Mg$_{2}$ZnO$_{3}$ (Immm) / r2SCAN+rVV10 / modulus of elasticity in shear: 113 GPa / Young's modulus of elasticity: 281 GPa
LiZrRhPb (F-43m) / DFT (PBEsol) / electron effective mass: 2.68 m_0
RbMnBr$_{2}$Cl (R-3m) / r2SCAN + SOC / anisotropy constant K: -0.068 MJ/m³ / magnetocrystalline anisotropy energy: -0.061 meV per magnetic atom
CoPt$_{7}$ (Fm-3m) / r2SCAN meta-GGA / modulus of elasticity in shear: 84 GPa / Young's modulus of elasticity: 228 GPa
Y$_{4}$AuAl$_{12}$ (Im-3m) / r2SCAN meta-GGA / ε$_{1}$ at 633 nm: -0.14 / imaginary dielectric function ε$_{2}$(633 nm): 29
SrNi$_{2}$Ir (R-3m) / r2SCAN meta-GGA / average Bader volume of Sr: 19.8 Å3 / average Bader volume of Ni: 15.5 Å3 / average Bader volume of Ir: 26.6 Å3
RbAuBr$_{2}$Cl$_{2}$ (C2/c) / r2SCAN+rVV10 / E above hull: 0.0 meV/atom / cohesive energy: 2.74 eV/atom / crystal density: 4.77 g/cm³ / DFT+SOC formation energy: -1.037 eV/atom [experiment: RbAuBr2Cl2 (phase not stated): density 4.51 g/cm³ (pycnometry)]
RuPb$_{4}$P$_{4}$ (P1) / rSCAN / N(E) within ~0.2 eV of E$_{F}$: 0.191 states/eV per atom
LiGa(NH$_{2}$)$_{4}$ (P2$_{1}$) / HSE06 hybrid DFT / electronic dielectric constant: 2.59 / optical refractive index: 1.61 / optical anisotropy Δn: 0.027 / electronic zero-frequency reflectivity R(0): 0.054 / electronic dipole polarizability: 9.79 Å³ per formula unit
vanadium pentoxide (V$_{2}$O$_{5}$) (Cc), substitutional silicon on the vanadium site, site 4a at 0 0.13 0 / r2SCAN with HSE06 band edges / emission bandwidth at 300 K for electron capture by a center of charge 0: 0.68 eV
P-4m2 AlInAs2(112) [zincblende (110)] on I23 Bi12GeO20(110) / r2SCAN+rVV10 with HSE06 band edges / valence band offset of the film with respect to the substrate: 2.20 eV
SmPdTl (P-62m) / r2SCAN meta-GGA / plasma frequency: 3.38 eV / root-mean-square Fermi velocity: 3.85 ×10⁵ m/s / ρ·λ: 19.4 ×10⁻¹⁶ Ω m² / ω$_{p}$,min: 2.76 eV / largest principal value of ω$_{p}$: 4.37 eV / product of bulk resistivity and mean free path (ρ$_{0λ}$) along the optimal axis: 11.2 ×10⁻¹⁶ Ω m²
Rb$_{7}$H$_{5}$Se (Cmcm) / r2SCAN+rVV10 shifted to the HSE06 gap / refractive index in the long-wavelength limit: 1.71 / electronic dielectric constant: 2.93 / index of refraction n for 589 nm light: 1.78 / long-wavelength Δn: 0.025 / optical birefringence at 589 nm: 0.036 / reciprocal dispersive power: 13
La$_{2}$Y$_{3}$Rh$_{2}$ (C2/m) / r2SCAN meta-GGA / E$_{form}$: -0.56 eV/atom
Ag$_{4}$TeS (Imma) / r2SCAN meta-GGA / abs. cross section per particle volume (small sphere in water, 400–700 nm): 11 μm²/μm³ / abs. cross section per particle volume (small sphere in water, 700–1350 nm): 4.8 μm²/μm³
CuCrAsO$_{6}$ (P4$_{2}$nm) / r2SCAN+U / Pugh's ductility index (B/G): 2.54 / longitudinal sound velocity: 7.81 km s⁻¹ / transverse elastic wave velocity v$_{t}$: 3.96 km s⁻¹ / v$_{m}$: 4.44 km s⁻¹ / Θ$_{D}$: 627 K / minimum lattice thermal conductivity κ$_{min}$: 2.0 W/(m K)
Ba3Si2As4 (C2/c), Te on As's site, site 8f at 0.24 0.43 0.25, in the growth that favours it most / r2SCAN+rVV10 with HSE06 band edges / defect formation energy at the valence band maximum (q = +1): 0.20 eV / defect formation energy at the valence band maximum (q = 0): 1.50 eV
cadmium telluride (CdTe) (I-43d) / r2SCAN+rVV10 / hydrogenic donor binding energy: 5.3 meV / hydrogenic donor radius: 97.4 angstrom / static permittivity ε$_{s}$ in the screened Coulomb potential of a point charge: 13.9
Mn$_{2}$PtGe (P4/mmm) / r2SCAN meta-GGA / manganese 3d occupation number per atom: 5.6 / occupied Mn 3d band centre relative to E$_{F}$: -3.29 eV / platinum 5d occupation number per atom: 9.0 / occupied Pt 5d band centre relative to E$_{F}$: -3.96 eV / germanium 4s occupation number per atom: 1.6 / occupied Ge 4s band centre relative to E$_{F}$: -9.24 eV
LaAgPb, (11-20) thin film, about 7 Å thick, with Au for the outermost Ag / DFT (PBEsol) / mean nearest-neighbour distance: 2.955 angstrom / thickness between the outermost atoms: 5.405 angstrom / nearest-neighbour distance from a substitution site to the rest of the slab: 2.894 angstrom
Mn$_{3}$FeO$_{8}$ (P6$_{3}$mc) / r2SCAN+U / 11 component of the elastic stiffness tensor in Voigt notation: 294 GPa / 12 component of the elastic stiffness tensor in Voigt notation: 90.1 GPa / 13 component of the elastic stiffness tensor in Voigt notation: 78.5 GPa / 33 component of the elastic stiffness tensor in Voigt notation: 188 GPa / 44 component of the elastic stiffness tensor in Voigt notation: 65.7 GPa
Sc$_{3}$TaRu$_{4}$ (I4/mmm) / r2SCAN meta-GGA / calculated E$_{g}$^SOC: 0.00 eV
CuAu(101) on GaN(10−10) (wurtzite structure) / r2SCAN+rVV10 with HSE06 band edges / Schottky barrier Φ$_{n}$: 1.65 eV
Ba(AsF6)F (P-1), at 300 K / r2SCAN meta-GGA / median MFP of heat-carrying phonons: 2.7 nm / κ-weighted median phonon speed: 1.7 km s⁻¹ / median phonon lifetime (heat-carrying modes): 2.4 ps
Ta2VB6 (P6/mmm) / r2SCAN meta-GGA / resistivity–mean free path product along the worst axis: 11.1 ×10⁻¹⁶ Ω m² / spin polarization of the current: -35 %
LaRuPd$_{2}$Al$_{4}$ (R-3m) / r2SCAN meta-GGA / modulus of elasticity in shear: 61.6 GPa / Young's modulus of elasticity: 154 GPa / transverse contraction ratio: 0.25 / crystal density: 6.51 g/cm³ / inverse volume compressibility: 101 GPa / universal anisotropy factor A$_{U}$: 0.67
Ba$_{2}$CuP$_{2}$O$_{8}$, (001) thin film, about 13 Å thick / r2SCAN meta-GGA (remark: not the ground state) / CBM depth below vacuum: 4.22 eV
gallium arsenide (GaAs), substitutional beryllium on the gallium site / r2SCAN with HSE06 band edges / (0/−1) level relative to the valence band maximum: 0.03 eV / (0/−1) level's depth below the conduction band minimum: 1.32 eV [experiment: GaAs (F-43m): defect level above the valence band 0.028 eV (for Be, shallow acceptor); GaAs (zincblende, F-43m): defect level above the valence band 0.028 eV (for Be, acceptor)]
TlAlSi3O8 (P-1) / r2SCAN meta-GGA / V$_{zz}$(Tl): -6.64 ×10²¹ V/m² / Tl quadrupolar asymmetry parameter η$_{Q}$: 0.87 / V$_{zz}$(Al): -0.74 ×10²¹ V/m² / Al quadrupolar asymmetry parameter η$_{Q}$: 0.66 / magnitude of e²qQ/h at the Al site: 2.62 MHz / highest Al NQR frequency: 0.733 MHz
Gd3ZnAlS7 (P63) / r2SCAN meta-GGA / V$_{zz}$(Gd): -10.4 ×10²¹ V/m² / Gd quadrupolar asymmetry parameter η$_{Q}$: 0.16 / magnitude of e²qQ/h at the Gd site: 320 MHz / highest Gd NQR frequency: 161 MHz / V$_{zz}$(Zn): 15.0 ×10²¹ V/m² / Zn quadrupolar asymmetry parameter η$_{Q}$: 0.00
wolframite-type magnesium tungstate, hydrogen interstitial / r2SCAN with HSE06 band edges (remark: further charges may be stable) / zero-phonon energy for hole capture at a centre of charge 0: 3.79 eV / reorganisation energy λ for hole capture by a centre of charge 0: 0.91 eV / average vibrational quantum for hole capture by a center of charge 0: 86 meV / lower limit of the Huang-Rhys parameter for hole capture at q = 0: 10.6 / classical hole capture barrier (q = 0): 2.29 eV / free-to-bound emission peak (radiative hole capture, initial q = 0): 2.88 eV
Na$_{2}$In$_{3}$Ge (Cm) / r2SCAN meta-GGA / unscreened free-carrier plasma energy ħω_p: 3.72 eV / lowest of the three principal unscreened plasma energies: 3.15 eV / position of the lowest plasmon resonance: 11.36 eV / solar absorptance α$_{s}$ (opaque): 47 % / visible transmittance T$_{vis}$ at a film thickness of 10 nm: 17 % / width of the photon-energy range with hyperbolic dispersion: 0.00 eV